SnZn2SiP4 (space group I-4, No. 82)
functional: r2SCAN meta-GGA
lattice contribution to the thermal conductivity at room temperature, maximized over direction (Boltzmann equation, r2SCAN functional): 28.85 W/m-K

WO3 (space group Aea2), temperature: 300
functional: r2SCAN meta-GGA
lattice contribution to the thermal conductivity at room temperature, maximized over direction (Boltzmann equation, r2SCAN functional): 8.16 W/m-K
r2SCAN-BTE orientationally averaged lattice thermal conductivity at room temperature in the isotopically pure limit: 4.52 W/m-K
four-phonon contribution to the total scattering rate of heat-carrying phonons at room temperature (BTE, r2SCAN): 6.8 %
mean free path above which phonons carry half of the heat at room temperature (Boltzmann transport, r²SCAN): 19.4 nm
lattice thermal conductivity along the a axis at room temperature from the Boltzmann transport equation with r2SCAN: 8.16 W/m-K
lattice thermal conductivity along the b axis at room temperature (BTE, r2SCAN): 2.41 W/m-K

Y3NTe3 (space group P2_1/c, No. 14)
functional: r2SCAN+rVV10
lattice contribution to the thermal conductivity at room temperature, maximized over direction (Boltzmann equation, r2SCAN functional): 1.69 W/m-K

zinc beryllium oxide (Zn3BeO4) (space group I-42m, No. 121)
functional: r2SCAN meta-GGA
lattice contribution to the thermal conductivity at room temperature, maximized over direction (Boltzmann equation, r2SCAN functional): 23.79 W/m-K

YScO2(O2) (space group Cm), temperature: 300
functional: r2SCAN meta-GGA
lattice contribution to the thermal conductivity at room temperature, maximized over direction (Boltzmann equation, r2SCAN functional): 13.66 W/m-K
r2SCAN-BTE orientationally averaged lattice thermal conductivity at room temperature in the isotopically pure limit: 12.19 W/m-K
four-phonon contribution to the total scattering rate of heat-carrying phonons at room temperature (BTE, r2SCAN): 3.3 %
mean free path above which phonons carry half of the heat at room temperature (Boltzmann transport, r²SCAN): 32.7 nm
lattice thermal conductivity along the a axis at room temperature from the Boltzmann transport equation with r2SCAN: 13.64 W/m-K
lattice thermal conductivity along the b axis at room temperature (BTE, r2SCAN): 11.69 W/m-K

ZnSi3ON4 (space group C2/m, No. 12), temperature: 300, grain: 20
functional: r2SCAN meta-GGA
lattice contribution to the thermal conductivity at room temperature, maximized over direction (Boltzmann equation, r2SCAN functional): 48.24 W/m-K
r2SCAN-BTE orientationally averaged lattice thermal conductivity at room temperature in the isotopically pure limit: 35.20 W/m-K
four-phonon contribution to the total scattering rate of heat-carrying phonons at room temperature (BTE, r2SCAN): 6.9 %
mean free path above which phonons carry half of the heat at room temperature (Boltzmann transport, r²SCAN): 198.3 nm
lattice thermal conductivity along the a axis at room temperature from the Boltzmann transport equation with r2SCAN: 20.74 W/m-K
lattice thermal conductivity along the b axis at room temperature (BTE, r2SCAN): 48.24 W/m-K

yttrium copper telluride (YCuTe2) (space group P2/m, No. 10)
functional: r2SCAN+rVV10
lattice contribution to the thermal conductivity at room temperature, maximized over direction (Boltzmann equation, r2SCAN functional): 2.86 W/m-K

beta-tantalum oxynitride
functional: r2SCAN meta-GGA
lattice contribution to the thermal conductivity at room temperature, maximized over direction (Boltzmann equation, r2SCAN functional): 25.20 W/m-K

HgCu2GeTeS3 (space group Cm, No. 8)
functional: r2SCAN meta-GGA
lattice contribution to the thermal conductivity at room temperature, maximized over direction (Boltzmann equation, r2SCAN functional): 1.44 W/m-K

silver magnesium indium selenide (AgMg2InSe4) (space group Cm, No. 8)
functional: r2SCAN+rVV10
lattice contribution to the thermal conductivity at room temperature, maximized over direction (Boltzmann equation, r2SCAN functional): 1.50 W/m-K

strontium gallium telluride (SrGa2Te4) (space group Cccm, No. 66)
functional: r2SCAN+rVV10
lattice contribution to the thermal conductivity at room temperature, maximized over direction (Boltzmann equation, r2SCAN functional): 2.71 W/m-K

zinc beryllium oxide (Zn2BeO3) (space group Cmc2_1, No. 36), temperature: 300
functional: r2SCAN+rVV10
lattice contribution to the thermal conductivity at room temperature, maximized over direction (Boltzmann equation, r2SCAN functional): 22.48 W/m-K
r2SCAN-BTE orientationally averaged lattice thermal conductivity at room temperature in the isotopically pure limit: 22.21 W/m-K
four-phonon contribution to the total scattering rate of heat-carrying phonons at room temperature (BTE, r2SCAN): 5.4 %
mean free path above which phonons carry half of the heat at room temperature (Boltzmann transport, r²SCAN): 164.5 nm
lattice thermal conductivity along the a axis at room temperature from the Boltzmann transport equation with r2SCAN: 18.86 W/m-K
lattice thermal conductivity along the b axis at room temperature (BTE, r2SCAN): 21.18 W/m-K